Computed values

At the GGA-PBEsol level, Ni9ZnP2 (space group P4/mmm) shows a mean atomic volume of 10 A^3/atom.
According to GGA-PBEsol, Cu4Ni3Ru (space group Cmm2, No. 35) has a mean atomic volume of 11 A^3/atom.